First-principles data

DFT-PBEsol predicts that a (010)-oriented surface of tungsten diarsenide in C2/m, no. 12 (9.9 Å film) has a WF of 4.81 eV.

HSE06+D3(BJ) gives VMoS4 in Pm, no. 6 (on the lattice of ZrMoS4) (remark: without LO-TO splitting) an ω_max(Γ) of 410 cm⁻¹.

r²SCAN+U+rVV10 predicts that Cs2CoBr4Cl2 in Immm, no. 71 has an interband imaginary permittivity ε″ at 3 eV of 3.8 and an interband imaginary permittivity ε″ at 5 eV of 0.91.

DFT (r2SCAN) predicts that orthorhombic tungsten monoboride (-2.4% uniaxial strain along [010]) has a lowest zone-center optical phonon frequency (negative if imaginary) of 163.2 cm⁻¹.